First-principles data

NbNiCuAl (#216) | r2SCAN meta-GGA | lowest optical phonon at the zone centre (negative if imaginary): 140.0 cm⁻¹ | mean linear thermal expansion coefficient at 300 K: 9.977 10⁻⁶/K | mean Grüneisen parameter at 300 K: 1.892 | heat capacity at constant pressure at 300 K: 95.64 J/(mol K) | entropy at 298.15 K: 131.20 J/(mol K)
RuPd3P5 (#7) | PET-MAD, harmonic, on a structure that the potential relaxed and DFT didn't | ratio of the lowest phonon gap's upper edge to its lower (1 if there is no gap) by a learned potential: 1 | zero-point energy by a learned potential: 44.4 meV per atom | vibrational entropy at 298 K by a learned potential: 243.9 J/(mol K)